First-principles data

cubic BaSrAlNbO6 (F-43m, no. 216) by DFT (r2SCAN) (remark: doubtful: the cell and its end members may not have kept one structure) → ΔH_mix relative to Sr2AlNbO6 (Fm-3m) and Ba2AlNbO6 (Fm-3m) 8.315 meV per atom